According to DFT-HSE06, Ho2CuO4 (Cmce) (remark: 4f levels left out) has a computed smallest direct gap of 3.45 eV.